Calculated properties

We ran BEEF-vdW on AgAl₂Ti in P6̄m2, No. 187 and found that its lowest optical phonon at the zone centre (negative if imaginary) is 85.26 cm⁻¹.

When In₂SbTe in P4/mmm, No. 123 is calculated with r²SCAN+rVV10, the plasma frequency is 6.04 eV, the rms Fermi velocity is 11.2 ×10⁵ m/s, the resistivity times mean free path is 16.2 ×10⁻¹⁶ Ω m², the lowest plasma frequency is 5.82 eV, the highest plasma frequency is 6.15 eV and the resistivity times mean free path along best axis is 15.3 ×10⁻¹⁶ Ω m².

When La₂MgNi₉ in R3m, No. 160 is calculated with r2SCAN, the states at the Fermi level is 0.72 per eV per atom.

When PuSbSe in P4/nmm is calculated with r²SCAN+rVV10, the computed band gap with spin-orbit coupling is 0.00 eV.

We ran r2SCAN on Cu₄Pt₃Zn in Immm, No. 71 and found that its states at the Fermi level per eV per atom of its element (Pt 5d) is 0.41, its states at the Fermi level per eV per atom of its element (Cu 3d) is 0.12 and its states at the Fermi level per eV per atom of its element (Zn 3d) is 0.011.

We ran r²SCAN+rVV10 on Cs2NpTe3 in Cmcm and found that its volume is 47 Å³/atom.

We ran r2SCAN on Hf3N4 in C2/m and found that its mean phonon frequency (Hf) is 154 cm-1 and its mean phonon frequency (N) is 521 cm-1.

We ran SevenNet-l3i5 (machine-learned potential) on GaGeSb (101̄1) in R3̄m, No. 166 (14.5 Å thick) and found that its surface energy is 0.4 J/m2.

When Ga₆ScTi in P4/mmm, No. 123 is calculated with r2SCAN, the electrons per atom (filled shells, Ga 4p) is 2.1 and the band centre from the Fermi level (filled shells, Ga 4p) is -4.34 eV.

When AsGa₃Te₃ in Cm, No. 8 is calculated with r²SCAN+rVV10, the colour CIELAB (L*) is 68, the colour CIELAB (a*) is -1, the colour CIELAB (b*) is -1 and the colour CIELAB (C*) is 1.

When AlGa₂MnS₆ in C2/c, No. 15 is calculated with r2SCAN, the mean Bader charge (Mn) is 1.36 e, the mean Bader charge (Ga) is 1.35 e, the mean Bader charge (Al) is 2.38 e and the mean Bader charge (S) is -1.07 e.

We ran r2SCAN on Ag₄CaGa₂ in P4₂/mnm, No. 136 and found that its computed band gap is 0.0 eV.

We ran r2SCAN on SmNiGa4 in Cmcm and found that its shear modulus is 53.0 GPa, its Young's modulus is 134 GPa, its Poisson ratio is 0.26, its density is 7.85 g/cm³, its hydrostatic bulk modulus is 94.8 GPa and its universal anisotropy index is 0.20.

When Al₇SnSr₂ in P4̄m2, No. 115 is calculated with r2SCAN, the nearest neighbours (Al–Al) is 2.60 Å, the nearest neighbours (Al–Sn) is 2.75 Å and the nearest neighbours (Sr–Al) is 3.49 Å.

When A15 AlMo₃ is calculated with HSE06 (remark: doubtful: it includes the strain energy of another functional's geometry), the energy of formation is -0.2 eV/atom.

When AsRh₂Sr₂ in C2/c, No. 15 is calculated with r2SCAN, the plasma frequency is 1.56 eV, the rms Fermi velocity is 3.57 ×10⁵ m/s, the resistivity times mean free path is 80.3 ×10⁻¹⁶ Ω m², the lowest plasma frequency is 1.14 eV, the highest plasma frequency is 2.00 eV and the resistivity times mean free path along best axis is 53.9 ×10⁻¹⁶ Ω m².